DFT results

Q: What does hybrid DFT (HSE06) give for C14H17NO3 (space group No. 9)?
A: The calculated E_g is 3.96 eV.